| Formula | Space group | Case | Functional | Remark | Result |
|---|---|---|---|---|---|
| RbNd2CuSeS3 | Cmcm, #63 | - | r2SCAN+rVV10 | - | cell volume per atom 26 Å³/atom |
| BaPd4B | Pnma | - | r2SCAN | - | ω_p 2.8 eV; rms Fermi velocity 0.48 ×10⁶ m/s; logarithmic average phonon frequency ω_log 14 meV; ħω̄_2 26 meV; λ⟨ω²⟩ 120 meV²; median phonon energy weighted by α²F(ω)/ω 12 meV |
| HfMnB4 | P6/mmm, #191 | - | r2SCAN | - | stiffness coefficient c11 594 GPa; stiffness coefficient c12 76.4 GPa; stiffness coefficient c13 104 GPa; stiffness coefficient c33 348 GPa; stiffness coefficient c44 184 GPa |
| Ti2MoNi | P4/mmm, #123 | - | LDA | - | average DOS within approximately ±0.2 eV of the Fermi level 0.901 states/eV per atom |
| Ba2PdCu3Sb4 | P-4m2 | - | r2SCAN | - | 5p orbital population per Ba atom (occupied states) 6.0; barium 5p band centre (filled states only, Fermi level at zero) -13.56 eV; 4d orbital population per Pd atom (occupied states) 9.4; palladium 4d band centre (filled states only, Fermi level at zero) -2.94 eV; 3d orbital population per Cu atom (occupied states) 9.8; copper 3d band centre (filled states only, Fermi level at zero) -3.07 eV |
| Ca4GeBr4 | C2/m, #12 | - | r2SCAN+rVV10 shifted to the HSE06 gap | - | long-wavelength limit of the optical refractive index n_∞ 2.34; clamped-ion dielectric permittivity ε(∞) 5.49; refractive index at 589 nm 2.78; optical birefringence (λ → ∞) 0.172; Δn at 589 nm 0.101; E_onset (direct absorption, α = 1/μm) 1.11 eV |
| RhCuTe4 | P2/m, #10 | uniaxially strained by -1.6% along [100] | r2SCAN | - | cell volume per atom 25 Å³/atom |
| MgHgZnSe3 | P3m1, #156 | under biaxial strain of -3% in the (11-20) plane, other dimensions fixed | HSE06 | - | calculated lowest direct band-gap energy E_dir 1.289 eV; E_strained − E_unstrained 18.86 meV atom⁻¹; average in-plane normal stress (+ tensile, − compressive) -4.048 GPa |
| Ca2Pd5Au12 | R-3m | - | r2SCAN | - | zz component of the Ca electric-field-gradient tensor in its principal axis system 0.59 ×10²¹ V/m²; Ca-site field-gradient asymmetry parameter 0.00; absolute value of the nuclear quadrupole coupling constant of calcium 0.584 MHz; highest nuclear quadrupole resonance frequency of calcium 0.125 MHz |
| Mg2La2Pd | I4/mmm, #139 | biaxial ε_∥ = +3%, (001) plane | HSE06 | - | lowest Γ-point phonon frequency excluding acoustic modes (imaginary reported as negative) 48.02 cm^-1 |
| Mg2VN3 | Cmc21, #36 | N vacancy (Vac(N)), 8b site (0.15, 0.18, 0.58) | r2SCAN with HSE06 band edges | further charges may be stable | zero-phonon energy for electron capture at a centre of charge +2 2.07 eV; Franck–Condon shift for electron capture at charge +2 0.46 eV; mean phonon energy E_ph for capture of an electron by the +2 charge state 59 meV; Huang–Rhys factor S (lower bound, electron capture, q = +2) 7.7; classical nonradiative multiphonon (NMP) barrier for electron capture in charge state +2 1.42 eV; free-to-bound emission peak (radiative electron capture, initial q = +2) 1.61 eV |
| BiGaTe | Cm, #8 | - | r2SCAN+rVV10 and r2SCAN | - | centre wavenumber of the strongest Raman band 103 cm^-1; strongest Raman peak area as % of total spectral area 64; Raman efficiency (strongest line) 22000 ×10⁻⁹ per cm per sr; Raman scattering efficiency dS/dΩ summed over all modes 35000 ×10⁻⁹ per cm per sr; ⟨ε_∞⟩ 9.79 |
| Y8Bi3SbTe4 | R-3m, #166 | - | r2SCAN+rVV10 | - | B_0 64 GPa |
| Sr2Cu2CoO2S2 | I4/mmm | (001) surface | r2SCAN | may be polar | surface energy 1.5 J m-2 |
| Nd3Rh3Si | C2/m, #12 | - | isotropic Eliashberg theory in PBEsol | - | superconducting T_c within the isotropic approximation to Eliashberg theory 0.6 K |
| GdScS3 | Pnma, #62 | at 600 kelvin | r2SCAN | - | intragranular κ_lat along the a axis (grain size 100 nm) 1.1 W/(m·K); intragranular κ_lat along the b axis (grain size 100 nm) 1.1 W/(m·K); intragrain lattice thermal conductivity along c for a grain size of 100 nm 0.95 W/(m·K) |
| C12H12CdCl2N2O2 | P-1, #2 | - | r2SCAN+rVV10 | - | frequency of the highest phonon mode 3201 cm^-1; phonon band center 1088 cm^-1; Debye temperature from the mean lattice vibrational frequency 2087 K; largest phonon band gap 1399 cm^-1; ZPE 202.3 meV atom⁻¹; isochoric specific heat capacity (298 K) 0.748 J/g·K |
| C11H8AuCl2N | Cc, #9 | - | r2SCAN+rVV10 | - | distance to the convex hull 229 meV atom⁻¹; E_coh per atom 5.04 eV/atom; theoretical density 2.71 g cm⁻³; formation energy per atom including spin-orbit coupling -0.056 eV/atom |
| FeNi2GaN | P4/mmm, #123 | - | r2SCAN | - | DOS(E_F) 0.20 per eV per atom |
| TiSn3O8 | Immm, #71 | substitutional Al impurity at the Ti site (AlTi) | r2SCAN with HSE06 band edges | further charges may be stable | ε(0/1-) − E_v 0.78 eV; E_c − ε(0/1-) 2.99 eV |
| hexagonal La2O3 | - | - | r2SCAN with independent particles and HSE06's gap, at 589 nm | - | birefringence at 589 nm (if below the direct band gap) 0.026; refractive index at 589 nm (for photon energies below the direct gap) 2.08 |
| Ca2Pt3O8 | R-3m, #166 | substitutional Cl impurity at the O site (ClO), multiplicity 6, Wyckoff letter c, fractional position 0, 0, 0.1 | r2SCAN with HSE06 band edges | further charges may be stable | ε(1+/0) − E_v 1.08 eV; E_c − ε(1+/0) 1.83 eV; ε(0/1-) − E_v 1.77 eV; E_c − ε(0/1-) 1.14 eV |
| ordered AlTe0.5Se0.5 | P3m1, #156 | - | evGW0@r2SCAN | - | calculated lowest direct band-gap energy E_dir 2.675 eV |
| CaAgScS3 | Cmcm | - | r2SCAN shifted to the HSE06 gap | - | refractive index at 589 nm for light polarized along a 2.87; refractive index for 589 nm light polarised parallel to the b-axis 2.77; refractive index n_c at 589 nm 2.84 |
| Pm-3m ScPt3(111) on P63/mmc Ru(0001) | - | - | r2SCAN+rVV10 | - | work of interfacial separation 4.87 J m-2; shortest film–substrate distance 2.76 angstrom; work function of ScPt3 minus that of Ru -0.170 eV |
| Cs2LiNp3S8 | P1, #1 | - | r2SCAN+rVV10 shifted to the HSE06 gap | - | calculated onset energy in excess of the band gap E_g 0.14 eV; E_onset (direct absorption, α = 10/μm) 1.83 eV; α_direct at λ = 589 nm 9.2 per μm; photovoltaic efficiency limit of a 0.5 μm film from direct optical transitions 28.0 % |
| Y3Ni4Si4 | Immm, #71 | - | r2SCAN | - | formation energy -0.9 eV/atom |
| γ0-Li2ZnSiO4 | - | - | r2SCAN | - | distance to the convex hull 6 meV atom⁻¹; E_coh per atom 5.07 eV/atom; theoretical density 3.42 g cm⁻³ |
| ordered Cd0.25Zn0.75Se | Amm2, #38 | Zn vacancy (VZn), 2a (0, 0, 0.5) | r2SCAN+rVV10 with HSE06 band edges | further charges may be stable | zero-phonon energy for electron capture at a centre of charge -1 1.27 eV; Franck–Condon shift for electron capture at charge -1 0.39 eV; mean phonon energy E_ph for capture of an electron by the -1 charge state 17 meV; Huang–Rhys factor S (lower bound, electron capture, q = -1) 23.0; classical nonradiative multiphonon (NMP) barrier for electron capture in charge state -1 0.51 eV; free-to-bound emission peak (radiative electron capture, initial q = -1) 0.89 eV |
| Ti6Nb2CN7 | R-3m, #166 | spin-orbit: if heavy | r2SCAN with the coupling to phonons | - | r2SCAN electronic specific heat coefficient γ, including any spin-orbit correction 30.44 mJ/(mol K²) |
| LaIrCoP2 | I-4m2, #119 | substitutional As impurity at the P site (AsP), 25% As doping | HSE06 | - | average DOS within approximately ±0.4 eV of the Fermi level 0.330 states/eV per atom |
| Ba3In2P4 | Pnnm, #58 | - | r2SCAN+rVV10 and r2SCAN | - | frequency ω of the strongest infrared-active mode 234 cm^-1; integrated intensity of the strongest infrared absorption band 963 km/mol; sum of infrared (IR) band intensities 4473 km/mol; ω_LO,max 317 cm^-1 |